Simulation summary

* I-42d MgGeAs2(001) on I4/mmm Ba2ZrO4(001): r2SCAN+rVV10 with HSE06 band edges valence band offset (MgGeAs$_{2}$ relative to Ba$_{2}$ZrO$_{4}$) 3.43 eV, conduction band offset (MgGeAs$_{2}$ relative to Ba$_{2}$ZrO$_{4}$) 0.330 eV
* rhombohedral molybdenum disulfide (0001)/rhombohedral GST124(0001) stack: r2SCAN+rVV10 with HSE06 band edges valence band offset (MoS$_{2}$ relative to GeSb$_{2}$Te$_{4}$) -0.959 eV
* tetragonal hafnium silicate (100)/tetragonal niobium dioxide (100) stack: r2SCAN+rVV10 with HSE06 band edges valence band offset (HfSiO$_{4}$ relative to NbO$_{2}$) -3.63 eV, conduction band offset (HfSiO$_{4}$ relative to NbO$_{2}$) 2.14 eV
* tetragonal Ba$_{2}$HfS$_{4}$(001)/cubic cadmium sulfide (110) stack: r2SCAN+rVV10 with HSE06 band edges valence band offset (Ba$_{2}$HfS$_{4}$ relative to CdS) 0.31 eV, conduction band offset (Ba$_{2}$HfS$_{4}$ relative to CdS) -0.18 eV
* orthorhombic Ca$_{3}$GeO(100)/orthorhombic silver metagermanate (001) stack: r2SCAN+rVV10 with HSE06 band edges valence band offset (Ca$_{3}$GeO relative to Ag$_{2}$GeO$_{3}$) 1.58 eV, conduction band offset (Ca$_{3}$GeO relative to Ag$_{2}$GeO$_{3}$) 0.95 eV
* trigonal tin diselenide (0001)/monoclinic bismuth dioxide (111) stack: r2SCAN+rVV10 with HSE06 band edges valence band offset (SnSe$_{2}$ relative to BiO$_{2}$) 0.93 eV, conduction band offset (SnSe$_{2}$ relative to BiO$_{2}$) -0.11 eV
* tetragonal lanthanum oxybromide (001)/tetragonal barium tungstate (001) stack: r2SCAN+rVV10 with HSE06 band edges valence band offset (LaOBr relative to BaWO$_{4}$) 0.74 eV, conduction band offset (LaOBr relative to BaWO$_{4}$) -0.45 eV
* tetragonal Cu$_{2}$HgSiTe$_{4}$(001)/hexagonal manganese telluride (10$\bar{1}$0) stack: r2SCAN+rVV10 with HSE06 band edges valence band offset (Cu$_{2}$HgSiTe$_{4}$ relative to MnTe) 0.51 eV, conduction band offset (Cu$_{2}$HgSiTe$_{4}$ relative to MnTe) 0.14 eV
* hexagonal aluminum nitride (10$\bar{1}$0)/orthorhombic Cu$_{2}$CdSiS$_{4}$(110) stack: r2SCAN+rVV10 with HSE06 band edges valence band offset (AlN relative to Cu$_{2}$CdSiS$_{4}$) -1.82 eV, conduction band offset (AlN relative to Cu$_{2}$CdSiS$_{4}$) 1.46 eV
* orthorhombic lanthanum borate (100)/monoclinic AsS$_{2}$(100) stack: r2SCAN+rVV10 with HSE06 band edges valence band offset (LaBO$_{3}$ relative to AsS$_{2}$) -2.08 eV, conduction band offset (LaBO$_{3}$ relative to AsS$_{2}$) 2.61 eV
* rhombohedral ferric oxide (10$\bar{1}$1)/cubic yttrium nitride (100) stack: r2SCAN+rVV10 with HSE06 band edges valence band offset (Fe$_{2}$O$_{3}$ relative to YN) -1.75 eV, conduction band offset (Fe$_{2}$O$_{3}$ relative to YN) 0.627 eV
* I-42d AgAlTe2(101) on Pmn21 AgCd2GaS4(100): r2SCAN+rVV10 with HSE06 band edges valence band offset (AgAlTe$_{2}$ relative to AgCd$_{2}$GaS$_{4}$) 0.607 eV, conduction band offset (AgAlTe$_{2}$ relative to AgCd$_{2}$GaS$_{4}$) 0.343 eV
* Pnma GeS(100) on P-3m1 BaMg2As2(10-11): r2SCAN+rVV10 with HSE06 band edges valence band offset (GeS relative to BaMg$_{2}$As$_{2}$) -0.42 eV, conduction band offset (GeS relative to BaMg$_{2}$As$_{2}$) -0.31 eV
* tetragonal lead titanate (100)/cubic strontium oxide (100) stack: r2SCAN+rVV10 with HSE06 band edges valence band offset (PbTiO$_{3}$ relative to SrO) 1.33 eV, conduction band offset (PbTiO$_{3}$ relative to SrO) -0.59 eV
* tin selenide (010) [Cmcm]/hexagonal SrIn$_{2}$P$_{2}$(0001) stack: r2SCAN+rVV10 with HSE06 band edges valence band offset (SnSe relative to SrIn$_{2}$P$_{2}$) -0.352 eV, conduction band offset (SnSe relative to SrIn$_{2}$P$_{2}$) -0.865 eV
* cubic potassium selenide (110)/cubic rubidium hydride (100) stack: r2SCAN+rVV10 with HSE06 band edges valence band offset (K$_{2}$Se relative to RbH) 0.20 eV, conduction band offset (K$_{2}$Se relative to RbH) -0.74 eV
* cubic cadmium sulfide (110)/monoclinic lead sesquioxide (10$\bar{1}$) stack: r2SCAN+rVV10 with HSE06 band edges valence band offset (CdS relative to Pb$_{2}$O$_{3}$) -0.139 eV, conduction band offset (CdS relative to Pb$_{2}$O$_{3}$) -0.0162 eV
* triclinic HZO(101) [baddeleyite (-101)]/orthorhombic bismuth tantalate (110) stack: r2SCAN+rVV10 with HSE06 band edges valence band offset (HfZrO$_{4}$ relative to BiTaO$_{4}$) 0.00 eV, conduction band offset (HfZrO$_{4}$ relative to BiTaO$_{4}$) 1.15 eV
* hexagonal InGaO$_{3}$(0001)/cubic magnesium aluminate (111) stack: r2SCAN+rVV10 with HSE06 band edges valence band offset (InGaO$_{3}$ relative to MgAl$_{2}$O$_{4}$) -1.68 eV, conduction band offset (InGaO$_{3}$ relative to MgAl$_{2}$O$_{4}$) -5.66 eV
* monoclinic HgCdO$_{2}$(11$\bar{1}$)/rhombohedral LaCuO$_{2}$(01$\bar{1}$2) stack: r2SCAN+rVV10 with HSE06 band edges valence band offset (HgCdO$_{2}$ relative to LaCuO$_{2}$) -0.648 eV, conduction band offset (HgCdO$_{2}$ relative to LaCuO$_{2}$) -2.61 eV
* Fd-3m MgSc2S4(110) on Fm-3m CaSe(100): r2SCAN+rVV10 with HSE06 band edges valence band offset (MgSc$_{2}$S$_{4}$ relative to CaSe) -0.90 eV, conduction band offset (MgSc$_{2}$S$_{4}$ relative to CaSe) -1.13 eV
* tetragonal InGaAs$_{2}$(100) [zincblende (110)]/tetragonal AlInP$_{2}$(100) [zincblende (110)] stack, coincidence cell 2: hybrid DFT (HSE06) (remark: not checked against measurements) valence band offset (InGaAs$_{2}$ relative to AlInP$_{2}$) 0.79 eV, conduction band offset (InGaAs$_{2}$ relative to AlInP$_{2}$) -0.80 eV
* P-3m1 AgScSe2(0001) on P-3m1 Pd3P2S8(0001): r2SCAN+rVV10 with HSE06 band edges valence band offset (AgScSe$_{2}$ relative to Pd$_{3}$P$_{2}$S$_{8}$) 2.12 eV, conduction band offset (AgScSe$_{2}$ relative to Pd$_{3}$P$_{2}$S$_{8}$) 0.94 eV
* I-42d ZnSnP2(100) on F-43m CdS(100), fit 2: r2SCAN+rVV10 with dielectric-dependent hybrid r2SCAN band edges (remark: not checked against measurements) valence band offset (ZnSnP$_{2}$ relative to CdS) 0.99 eV, conduction band offset (ZnSnP$_{2}$ relative to CdS) 0.17 eV
* tetragonal Ba$_{3}$In$_{2}$O$_{6}$(001)/orthorhombic palladium diselenide (001) stack: r2SCAN+rVV10 with HSE06 band edges valence band offset (Ba$_{3}$In$_{2}$O$_{6}$ relative to PdSe$_{2}$) -0.736 eV
* cubic potassium hexachlorostannate (110)/cubic lead sulfide (110) stack: r2SCAN+rVV10 with HSE06 band edges valence band offset (K$_{2}$SnCl$_{6}$ relative to PbS) -3.70 eV, conduction band offset (K$_{2}$SnCl$_{6}$ relative to PbS) -0.449 eV
* cubic potassium iodide (100)/tetragonal tin monoxide (001) stack: r2SCAN+rVV10 with HSE06 band edges valence band offset (KI relative to SnO) -1.65 eV, conduction band offset (KI relative to SnO) 2.82 eV
* cubic cesium fluoride (100)/cubic aluminum phosphide (110) stack: r2SCAN+rVV10 with HSE06 band edges valence band offset (CsF relative to AlP) -2.24 eV, conduction band offset (CsF relative to AlP) 2.84 eV
* orthorhombic molybdenum trioxide (100)/orthorhombic calcium chloride (110) stack: r2SCAN+rVV10 with HSE06 band edges valence band offset (MoO$_{3}$ relative to CaCl$_{2}$) -1.54 eV, conduction band offset (MoO$_{3}$ relative to CaCl$_{2}$) -5.38 eV
* orthorhombic barium chloride (001)/rhombohedral alumina(01$\bar{1}$2) stack: r2SCAN+rVV10 with HSE06 band edges valence band offset (BaCl$_{2}$ relative to Al$_{2}$O$_{3}$) 0.697 eV, conduction band offset (BaCl$_{2}$ relative to Al$_{2}$O$_{3}$) -1.25 eV
* cubic lead selenide (100)/cubic sodium hydride (100) stack: r2SCAN+rVV10 with HSE06 band edges valence band offset (PbSe relative to NaH) 1.14 eV
* orthorhombic lanthanum gallate (001)/cubic Na$_{3}$OCl(110) stack: r2SCAN+rVV10 with HSE06 band edges valence band offset (LaGaO$_{3}$ relative to Na$_{3}$OCl) -2.32 eV, conduction band offset (LaGaO$_{3}$ relative to Na$_{3}$OCl) -0.482 eV